## BaMg2O3 [C2/m]
r2SCAN meta-GGA results
magnetic moment: 0.0 μB/atom